DFT results

1. GaAl3O6 (P-1), Li on Ga's site: r2SCAN, against HSE06's band edges deepest defect energy level (above the VBM or below the CBM, whichever is closer) 2.71 eV
2. CdI2-type silicon(IV) sulfide, copper in an interstitial position (Cu_i): r2SCAN+rVV10, against HSE06's band edges deepest defect energy level (above the VBM or below the CBM, whichever is closer) 0.31 eV